DFT (r2SCAN) gives monoclinic Cu2Si (space group No. 8) an avg. Bader charge (Cu) of -0.03 e and an avg. Bader charge (Si) of 0.06 e.

r2SCAN+rVV10 predicts that orthorhombic HfNpSe4 (space group No. 74) has an avg. Bader charge (Np) of 1.90 e, an avg. Bader charge (Hf) of 2.08 e and an avg. Bader charge (Se) of -1.00 e.